{"formula": "Rh₃ScC", "sg": "Pm3̄m, cubic", "case": "n-type conduction", "xc": "r2SCAN + SOC", "remark": "The undoped crystal's own electrons and holes change the coefficient by 10 μV/K or more up to 10²¹ per cm³ at 300 K, up to 10²¹ at 600 K and up to 10²¹ at 900 K, and the second set's often at heavier doping and lower temperature too. Those values, of which some even have their sign reversed, hang on the overlap, and on giving electrons and holes the same relaxation time. r2SCAN can close a real gap. HSE06 gives these bands no gap", "Seebeck coefficient at 900 K (doping 1e+18 per cm³) [μV/K]": 37, "Seebeck coefficient at 900 K (doping 1e+19 per cm³) [μV/K]": 36, "Seebeck coefficient at 900 K (doping 1e+20 per cm³) [μV/K]": 25, "Seebeck coefficient at 900 K (doping 1e+21 per cm³) [μV/K]": -62}
{"formula": "Ca₃Li₄", "sg": "P6̄m2, hexagonal", "xc": "vdW-DF-cx", "volume [Å³ per atom]": 31}
{"formula": "Na2MnBr2Cl2", "sg": "Cmmm", "xc": "HSE06 hybrid DFT", "calculated band gap [eV]": 4.6}
{"formula": "SrCaLaBiO6", "sg": "Pc", "xc": "r2SCAN meta-GGA", "volume [Å³ per atom]": 15}
{"formula": "AgZr₃N", "sg": "Cmcm, orthorhombic", "xc": "r2SCAN meta-GGA", "energy of formation [eV per atom]": -0.9}
{"formula": "RuY₄Sb", "sg": "C2/c, monoclinic", "xc": "r2SCAN meta-GGA", "states at the Fermi level per eV per atom of its element (Y 4d)": 0.94, "states at the Fermi level per eV per atom of its element (Ru 4d)": 0.21, "states at the Fermi level per eV per atom of its element (Sb 5s)": 0.023, "states at the Fermi level per eV per atom of its element (Sb 5p)": 0.19}
{"formula": "zinc-blende AlAs", "sg": "F-43m", "case": "N on As's site, in the growth that favours it most", "xc": "r2SCAN with HSE06 band edges", "formation energy with Fermi level in mid gap [eV]": 2.15}
{"formula": "Tl3Sr2PaS6", "sg": "C2/m", "xc": "r2SCAN+rVV10", "gap slope with pressure [meV/GPa]": -44.6, "calculated gap slope with log volume [eV]": 1.85, "calculated least direct gap slope with log volume [eV]": 1.41, "hydrostatic bulk modulus [GPa]": 41.5}
{"formula": "Sn₂Y₃SbTe₈", "sg": "C2/m, monoclinic", "xc": "HSE06 hybrid DFT", "calculated least direct gap [eV]": 1.79, "calculated band gap with spin-orbit coupling [eV]": 1.40}
{"formula": "Co₃Mo", "sg": "P6₃/mmc, hexagonal", "case": "lattice parameters set to MoRh₃ values", "xc": "r2SCAN meta-GGA", "remark": "doubtful", "mean distance to the nearest neighbour [Å]": 2.668, "mean distance from the Co site to its 12 nearest neighbours [Å]": 2.701}
{"formula": "luzonite-type In₀.₂₅Ga₀.₇₅As", "case": "calculated at 600 K", "xc": "r2SCAN+rVV10", "cubic forces at classical thermal displacements percent of harmonic": 23, "four phonon percent of heat carrying phonons scattering": 19, "tunnelling percent of conductivity": 2}
{"formula": "MgAgZn2", "sg": "Pmmn", "xc": "r2SCAN meta-GGA", "energy of formation [eV per atom]": -0.1}